{"formula": "Cd3HgSb4As4", "sg": "No. 160", "case": "(0001) in-plane biaxial strain of +4.5%", "xc": "CHGNet 0.3.0 (machine-learned potential)", "remark": "doubtful: it relaxed to a cell whose proportions differ from the given one's by over 8%", "energy relative to the unstrained cell [meV/atom]": 4.500, "mean in-plane stress, positive in tension [GPa]": 0.593}
{"formula": "Yb2Zn(SO4)2(TeO3)2", "sg": "No. 2", "xc": "r2SCAN", "bulk modulus [GPa]": 43}
{"formula": "HfSiO4(100)–W(110) interface", "xc": "r2SCAN+rVV10", "remark": "this method failed a lab check: a work of adhesion's change between two substrates", "work of separation [J/m²]": 1.52, "work of adhesion (at most twice the metal's surface energy) [J/m²]": 1.52, "contact angle [degrees]": 128}
{"formula": "CuMgP2O7", "sg": "No. 2", "xc": "r2SCAN", "magnetic moment [μB per atom]": 0.00}
{"formula": "Au6ZnIn", "sg": "P4/mmm", "xc": "r2SCAN", "mean Bader charge (Au) [e]": -0.27, "mean Bader charge (Zn) [e]": 0.70, "mean Bader charge (In) [e]": 0.91}
{"formula": "orthorhombic Ca2SnO4(111)/tetragonal CuGaSe2(101) interface", "xc": "r2SCAN+rVV10 with HSE06 band edges", "valence offset (film less substrate) [eV]": -2.55, "conduction offset (film less substrate) [eV]": 0.560}
{"formula": "La2MgCu2", "sg": "No. 127", "xc": "r2SCAN", "shear modulus [GPa]": 16.0, "Young's modulus [GPa]": 43.6, "Poisson ratio": 0.36, "density [g/cm³]": 5.78, "hydrostatic bulk modulus [GPa]": 51.8, "universal anisotropy index": 0.72}
{"formula": "SeO2", "sg": "No. 92", "xc": "HSE06", "electronic permittivity": 4.25, "refractive index": 2.06, "birefringence": 0.102, "reflectance below the gap": 0.120, "electronic polarisability [Å³ per formula unit]": 5.47, "measured": "SeO2 (P42/mbc): refractive index = 1.76 (at 589 nm), size of the birefringence = 0.03 (at 589 nm)"}
{"formula": "zincblende BAs", "case": "interstitial bromine diffusion, charge state +1", "xc": "RPA+ on r2SCAN's orbitals", "remark": "this method missed its lab check", "migration barrier (in all three dimensions) [eV]": 1.15}
{"formula": "SrAgZn", "sg": "No. 189", "xc": "r2SCAN", "density [g/cm³]": 5.852, "mean distance to the nearest neighbour [Å]": 2.963, "lattice constant a [Å]": 7.588, "lattice constant c [Å]": 4.454, "mean distance from the Zn site to its 12 nearest neighbours [Å]": 3.221}
{"formula": "cubic Pt(111) on top of hexagonal TiSe(10-10)", "xc": "r2SCAN+rVV10", "work of separation [J/m²]": 3.42, "shortest distance across [Å]": 2.40, "contact potential [eV]": 1.86}
{"formula": "Ir6Zn3Al2Ga", "sg": "Immm", "case": "+3.6% shear strain between [001] and [010]", "xc": "HSE06", "calculated band gap [eV]": 0.00}